First-principles data

r2SCAN predicts that TiAuIn2 [P4/mmm, tetragonal] has an electronic density of states near the Fermi level (within about 0.2 eV) of 0.535 states/eV per atom and a Fermi velocity averaged over the Fermi surface of 4.506 10⁵ m/s.
r2SCAN predicts that Heusler Ru2TiSn [Fm-3m, cubic] (T/K = 600) has a cubic-to-harmonic force ratio in percent at classical thermal displacements of 17, a percent 4-phonon contribution to τ⁻¹ of heat-carrying phonons of 11 and a coherences' conductivity κ_C as a percentage of total lattice thermal conductivity of 2.
PBEsol gives ZrCuGa2 [P4/mmm] (at 1.5 GPa) a softest optical mode frequency at q = 0 (negative if unstable) of 98.16 1/cm.
r2SCAN+rVV10 predicts that Ag2PbAuBr8 [P2/m, monoclinic] has a quadrupole asymmetry parameter for silver of 0.43, an electric field gradient V_zz at Pb of -10.8 ×10²¹ V/m² and a quadrupole asymmetry parameter for lead of 0.76.
r2SCAN+rVV10 shifted to the HSE06 gap predicts that C10H12CdN4O4 [P-1, triclinic] has a refractive index n (λ → ∞) of 1.67, an optical dielectric constant of 2.80, a refractive index at 589 nm of 1.70, a long-wavelength Δn of 0.256, a 589 nm birefringence of 0.282 and an Abbe number of 33.
PBEsol predicts that Fe2Ni7 [P-62m] (-1.2% biaxial strain in the (10-10) plane) has an electronic density of states near the Fermi level (within about 0.2 eV) of 0.916 states/eV per atom, an electron spin polarization in an energy window around E_F of -56.44 %, a max. atomic spin moment m_s of 2.602 μ_B, an E_strain of 3.980 meV/atom and an average in-plane stress (tensile positive) of -5.021 GPa.
HSE06 predicts that LaAuO2 [Immm, orthorhombic] has a calculated smallest valence-to-conduction band separation at the same k-point of 2.01 eV, a calculated electronic band gap E_g with SOC included of 1.79 eV and a calculated lowest direct energy gap with spin–orbit effects of 1.82 eV.
r2SCAN predicts that Ru2Rh5Pt2 [P-1, triclinic] has a calculated electronic band gap E_g with SOC included of 0.00 eV.
PET-OMAD-S (machine-learned potential) gives B2Al4N3As3 [Cm, monoclinic] a formation energy per atom of -0.36 eV per atom.
PBEsol gives Sc4ZnS2 [Cmcm] a crystallographic density D_x of 3.87 g/cc, an energy relative to the most stable decomposition products of 8 meV/atom and a density of states at the Fermi energy of 0.78 per eV per atom.
r2SCAN+U predicts that MnInF3 [Ama2, orthorhombic] has a T_MF of 28 K, a θ_CW of -27 K and a total magnon bandwidth W_mag of 3.0 meV.
DD-r2SCANH predicts that changchengite (IrBiS) (-3.6% [001] uniaxial strain, lateral dimensions fixed) has a calculated direct gap E_g,dir of 1.550 eV.
r2SCAN gives SrSiO3 [P-1, triclinic] (T/K = 300) a cubic-to-harmonic force ratio in percent at classical thermal displacements of 14, a percent 4-phonon contribution to τ⁻¹ of heat-carrying phonons of 6 and a coherences' conductivity κ_C as a percentage of total lattice thermal conductivity of 13.
r2SCAN predicts that Li2Pb3NpS6 [C2/m] has a distance to the convex hull of 15 meV/atom, a cohesive energy per atom of 3.98 eV per atom, a crystallographic density D_x of 6.22 g/cc and an energy of formation including the spin-orbit interaction of -1.108 eV per atom.
r2SCAN gives Ba3Ag4Sn4 [Immm, orthorhombic] a ρλ along the worst axis of 37.7 ×10⁻¹⁶ Ω m².
MS2 predicts that a neutral H_i center in RuRh2 [P-3m1, trigonal] (27 atoms/cell) has an electronic density of states near the Fermi level (within about 0.4 eV) of 1.025 states/eV per atom.
r2SCAN+U predicts that BaCoSiO4 [P63, hexagonal] has a formation energy per atom of -2.73 eV per atom.
r2SCAN+rVV10 gives C10H18N8O14U [P-1, triclinic] a mean U Bader volume of 14.6 Å3, a mean C Bader volume of 9.9 Å3, a mean O Bader volume of 15.7 Å3, a mean N Bader volume of 8.3 Å3 and a mean H Bader volume of 5.8 Å3.
a fit to the RPA's screening (on r2SCAN's bands) predicts that MgZnGaS3Cl [Pc, monoclinic] has an inverse screening length μ of 1.23 Å⁻¹.
r2SCAN with HSE06 band edges gives a F_Se center in Zn3Se2S [Cc, monoclinic] (at (0.38, 0.25, 0.63) on Wyckoff site 4a, growth optimized to form this defect) a formation energy at the VBM for charge state +1 of -0.23 eV, a formation energy at the VBM for charge state 0 of 2.25 eV and a formation energy at the VBM for charge state -1 of 3.95 eV.
r2SCAN+rVV10 gives SrCuScTe3 [P21/m, monoclinic] a mean Sr Bader volume of 20.1 Å3, a mean Cu Bader volume of 15.1 Å3, a mean Sc Bader volume of 11.7 Å3 and a mean Te Bader volume of 41.3 Å3.
r2SCAN gives tin-119 Mössbauer spectra of V2GaSn2 [Cmce, orthorhombic] an average isomer shift relative to CaSnO3 or SnO2 of 1.98 mm/s.
the study of a defect in HSE06 (with r2SCAN+rVV10's lattice and size correction) gives a Pb_Au center in AuSO4 [Pbca, orthorhombic] a donor ionisation energy E_C − E_D calculated with HSE06 of 2.75 eV, an acceptor transition level of the defect above the valence band maximum (HSE06) of 2.35 eV and a depth of the deepest CTL from the closest band edge (HSE06 hybrid functional) of 0.90 eV.
r2SCAN+rVV10 predicts that PbWSSe3 [Pm] has a formation energy per atom of -0.35 eV per atom.